Simulation summary

According to PBEsol, Al$_{6}$Ru$_{2}$Mo in Fmmm (+1% (001) biaxial strain) has an average volume per atom of 14.3 Å^3/atom.

At the r2SCAN level, NiMgGe in Pnma shows a Ni–Ge nearest-neighbor distance of 2.37 Å and a Mg–Ni nearest-neighbor distance of 2.73 Å.